DFT results

Task: estimate the r²SCAN+rVV10 result for Ga$_{5}$CuO$_{8}$ in F$\bar{4}$3m, No. 216.
Answer: unit cell volume 572.9 Å³ and number of atoms in the cell 56

Q: What does r²SCAN+U give for tetragonal MnCaO$_{3}$?
A: The cell volume is 206.0 Å³, the number of formula units Z is 4 and the volume per atom is 10.30 Å³.

Task: estimate the bond-order (force field) result for Cd$_{2}$TeSe in Cm, No. 8.
Answer: conventional cell volume 490.0 Å³ and number of formula units Z 4

Task: estimate the GGA-PBE result for SnTh$_{3}$ in Pm$\bar{3}$n, No. 223.
Answer: cell volume (Z = 2) 251.6 Å³